PBEsol, with the gap widened to HSE06's run on BeCdS2 in #33 finished: electronic permittivity with the gap widened to HSE06's = 5.2, static permittivity with the gap widened to HSE06's = 8.6
PBEsol, with the gap widened to HSE06's run on PbCd2SiP4 in #82 finished: electronic permittivity with the gap widened to HSE06's = 12.0, static permittivity with the gap widened to HSE06's = 15.8
PBEsol, with the gap widened to HSE06's run on BeLiP in #129 finished: electronic permittivity with the gap widened to HSE06's = 7.6, static permittivity with the gap widened to HSE06's = 14.6
PBEsol, with the gap widened to HSE06's run on Th2CO2 in #164, carriers: both finished: electronic permittivity with the gap widened to HSE06's = 7.6, static permittivity with the gap widened to HSE06's = 54.2
PBEsol, with the gap widened to HSE06's run on AgMg2AlTe4 in I-42m, carriers: electrons finished: electronic permittivity with the gap widened to HSE06's = 6.0, static permittivity with the gap widened to HSE06's = 8.2